Calculated properties

Ba7TeSe5 (Cmcm), (010) surface, ending in Te over 2 Se and 2 Ba by r2SCAN+rVV10 -> γ_surf 0.8 J m-2
trigonal CsV(SO4)2 (P-3) by r2SCAN+U -> root mean square atomic displacement (Cs, ∥ c, 298 K) 0.175 Å, rms vibrational amplitude of cesium in a direction perpendicular to c at 298 K 0.137 Å, root mean square atomic displacement (V, ∥ c, 298 K) 0.113 Å, rms vibrational amplitude of vanadium in a direction perpendicular to c at 298 K 0.081 Å, root mean square atomic displacement (S, ∥ c, 298 K) 0.108 Å, rms vibrational amplitude of sulfur in a direction perpendicular to c at 298 K 0.088 Å
tetragonal Ta2Ti (I4/mmm) by PET-OMAD-S (machine-learned potential) -> bulk modulus 146 GPa
Sr2Pd6ZnAs (C2/m) by DFT-r2SCAN -> magnitude of e²qQ/h at the Zn site 32.5 MHz, highest-frequency Zn NQR line 9.71 MHz, principal component of the electric field gradient at the arsenic site -8.38 ×10²¹ V/m², As quadrupolar asymmetry parameter ηQ 0.40, magnitude of e²qQ/h at the As site 63.0 MHz, highest-frequency As NQR line 32.3 MHz
tetragonal Ca4LaTe5 (I4/mmm) by r2SCAN+rVV10 -> average volume per atom 32 Å^3/atom
tetragonal Hf2TiO6(001) slab (P42/mnm), 14.0 Å thick film by HLE17 -> conduction band minimum below the vacuum level 3.4 eV
tetragonal YCu4Al2 (I4/mmm) by DFT-r2SCAN -> bulk modulus 120 GPa
rhombohedral ordered Sr0.5Ca0.5O (R-3m), under biaxial strain of -1.5% in the (11-20) plane by AM05 -> calculated electronic band gap 3.2 eV
monoclinic Mg3SeS2 (Cc) by r2SCAN+rVV10 -> crystallographic density Dx 2.53 g cm⁻³, energy relative to competing phases 50 meV per atom, energy of cohesion 3.96 eV/atom
rhombohedral NaTlO2 (R-3m), holes in the valence band by HSE06 + SOC -> maximum PF/τ at 300 K 29 ×10¹⁰ W/(m K² s), maximum PF/τ at 600 K 65 ×10¹⁰ W/(m K² s), maximum PF/τ at 900 K 76 ×10¹⁰ W/(m K² s)
Sr2NbVO6 (C2/m) by r2SCAN+U -> distance to the convex hull 0.0 meV per atom, crystallographic density Dx 5.54 g cm⁻³
hexagonal ZrFe4B (P6/mmm) by DFT-r2SCAN -> bulk modulus 172 GPa
Fe79Cr5B16 amorphous alloy (at.%) by DFT-r2SCAN (remark: a learned potential made the glass) -> dens. 7.351 g cm⁻³, mean coordination number 12.315, mean bond length 2.504 Å, per-atom formation energy 0.080 eV/atom
monoclinic Ba5SrO6 (C2/m), fluorine-on-oxygen substitution, 8j position, fractional coordinates 0.24, 0.34, 0.74, at the defect's most favourable allowed chemical potentials by r2SCAN with HSE06 band edges (remark: further charges may be stable) -> formation energy (charge +1, Fermi level at VBM) -3.09 eV
triclinic InPOTeSe2 (P1) by DFT-PBEsol -> softest optical mode frequency at q = 0 (negative if unstable) 50.10 cm^-1, orientationally averaged electronic relative permittivity εr,∞ 8.143, orientationally averaged refractive index in the long-wavelength limit 2.854
monoclinic TaMoS2Se2 (P2/m) by DFT (LDA) (remark: doubtful: it includes the strain energy of another functional's geometry) -> ΔHf -0.9 eV/atom
monoclinic Ra2YCo3O7 (P2/m) by r2SCAN+U -> total spin magnetic moment with spin-orbit coupling 2.42 μB per formula unit
monoclinic TiV8 (C2/m), neutral missing vanadium atom, Wyckoff position 4i (0.33, 0, 0.01), V-rich limit by DFT-r2SCAN -> formation energy before relaxation 2.68 eV, Δμ_tot 3.5 μB
orthorhombic HoCoGa (Pnma) by DFT-r2SCAN -> intraband plasma frequency 2.37 eV, root-mean-square Fermi velocity 2.51 ×10⁵ m/s, resistivity–mean free path product (ρλ) 23.9 ×10⁻¹⁶ Ω m², lowest Drude plasma frequency 1.82 eV, max. plasma freq. 2.84 eV, resistivity scaling figure of merit ρλ for the best axis 17.5 ×10⁻¹⁶ Ω m²
amorphous Si50B41Zr9 oxide by r2SCAN+rVV10 (remark: a learned potential made the glass) -> dens. 2.344 g cm⁻³, Young's modulus E 42.5 GPa, average cation coordination number 3.70, mean bond length 1.584 Å, per-atom formation energy -2.85 eV/atom
cubic HfNbFe2 (Fm-3m) by DFT-r2SCAN -> colour parameter L* 80, a* value 3, b* value 0.00, CIELAB chroma C* 3
BaSrAl4Se4Te4 (C222) by DFT-r2SCAN -> strong-absorption onset (α = 10 μm⁻¹) 3.467 eV, reflectivity at 589 nm 19.72 %, refractive index at 589 nm 2.598, optical constant k at λ = 589 nm 0.000, refractive index at 193 nm 1.887, optical constant k at λ = 193 nm 2.138
a-(Al2O3)0.399(TiO2)0.406(HfO2)0.196 by r2SCAN+rVV10 (remark: a learned potential made the glass; this method failed its lab check; its conductivities tend to be low) -> Allen–Feldman κ at 600 K 1.48 W m⁻¹ K⁻¹
cubic Rb2LiFeF6 (Fm-3m) by r2SCAN+U -> bulk modulus 50 GPa
hexagonal Ca3(BO3)P (P63/mmc), temperature: 300, mass of: Ca, mass: 87.6 by Boltzmann equation in r2SCAN, with Ca's mass set to 87.6 -> κl,avg (300 K, BTE, r2SCAN, mass of one element modified) 2.64 W m⁻¹ K⁻¹, lattice thermal conductivity along the most conductive direction at 300 K (BTE, r2SCAN, atomic mass of one element changed) 3.03 W m⁻¹ K⁻¹, lattice thermal conductivity along the least conductive direction at 300 K (BTE, r2SCAN, one element's atomic mass modified) 2.45 W m⁻¹ K⁻¹, lattice thermal conductivity anisotropy κ_max/κ_min at 300 K with one element's mass changed (BTE, r2SCAN) 1.24, direction-averaged κL at 300 K without isotope scattering (r2SCAN phonon BTE, modified atomic mass for one element) 2.71 W m⁻¹ K⁻¹, mean phonon Γ/ω at 300 K (r2SCAN BTE, atomic mass of one species altered) 3.32 %
rhombohedral Ba3La4O9 (R3) by DFT-PBEsol -> softest optical mode frequency at q = 0 (negative if unstable) 45.60 cm^-1, orientationally averaged electronic relative permittivity εr,∞ 4.342, orientationally averaged refractive index in the long-wavelength limit 2.084, birefringence (ne − no) -0.016
trigonal TaSi2C3 (P3m1), uniaxially strained by +2% along [0001], zero transverse strain by HSEsol -> softest optical mode frequency at q = 0 (negative if unstable) 62.76 cm^-1
Ga2AlSn (R-3m) by DFT-r2SCAN -> intraband plasma frequency 9.49 eV, root-mean-square Fermi velocity 13.3 ×10⁵ m/s, resistivity–mean free path product (ρλ) 7.67 ×10⁻¹⁶ Ω m², lowest Drude plasma frequency 8.20 eV, max. plasma freq. 10.08 eV, resistivity scaling figure of merit ρλ for the best axis 6.96 ×10⁻¹⁶ Ω m²
2H-MoSeS (P63mc) by r2SCAN+rVV10 -> distance to the convex hull 6 meV per atom, energy of cohesion 4.79 eV/atom, crystallographic density Dx 5.95 g cm⁻³
tetragonal ScMg4Ag (P4/mmm) by DFT-r2SCAN -> mean net atomic charge of Sc from Bader analysis 0.77 e, mean net atomic charge of Mg from Bader analysis 0.38 e, mean net atomic charge of Ag from Bader analysis -2.29 e
tetragonal Ca2Cu4ZnGa3 (P-4m2) by DFT-r2SCAN -> crystallographic density Dx 5.80 g cm⁻³
tetragonal YMg3Ag4 (P4/mmm) by DFT-r2SCAN -> Re εr at 633 nm wavelength -15, Im(ε) at 633 nm 15